| Compound | Symmetry | Functional | Result |
|---|---|---|---|
| AgGaAl2O5 | P3m1 | DFT-HSE06 | volume of the conventional unit cell 93.15 Å³; number of formula units Z 1; volume per atom 10.35 Å³ |
| Nb6VZn | I4/mmm | DFT-r2SCAN | cell volume V 274.4 Å³; number of atoms in the cell 16 |
| F3Sb | No. 194 | DFT-PBEsol | unit-cell volume (Z = 2) 96.29 Å³ |
| HgKSb | No. 186 | DFT-PBEsol | unit cell volume (6 atoms) 232.4 Å³; volume per atom 38.73 Å³ |
| VZn5 | No. 65 | DFT-HSE06 | volume of the unit cell 170.8 Å³; number of atoms in the cell 12; volume per atom 14.24 Å³ |
| GeSi3 | No. 59 | DFT-r2SCAN | volume of the conventional unit cell 165.5 Å³; number of atoms in the cell 8 |
| Tb3Cu4Si4 | Immm | DFT-r2SCAN | unit cell volume 369.6 Å³; number of atoms in the cell 22 |
| Be2HF3 | C2 | DFT-PBEsol | conventional cell volume 143.3 Å³; number of formula units Z 2; volume per atom 11.94 Å³ |